Compound, Space group, Functional, Result
Co2Pd3Ni3, Pm, PET-OMat-S (machine-learned potential), unit cell volume (Z = 1) 100.9 Å³; volume per atom 12.61 Å³
VRe5N3, P6_3mc, r2SCAN, unit cell volume 200.5 Å³; number of atoms in the cell 18
C15 MgZn2, Fd-3m, optB88-vdW, unit cell volume 397.1 Å³; number of formula units Z 8; volume per atom 16.55 Å³
Ta6VRu5, Cmmm, r2SCAN, unit cell volume 374.6 Å³; number of atoms in the cell 24
CH10Cl3MnNO2, P2_1/c, r2SCAN+U+rVV10, unit cell volume 786.2 Å³; number of formula units Z 4
CuZnIn, F-43m, PET-OMAD-S (machine-learned potential), unit cell volume 212.2 Å³; number of formula units Z 4
In2PSb, R3m, MACE-MPA-0 (machine-learned potential), "unit cell volume (hexagonal axes, 12 atoms) 374.4 Å³"
double perovskite Gd2FeCrO6, -, r2SCAN+U, unit cell volume 227.4 Å³; number of formula units Z 2; volume per atom 11.37 Å³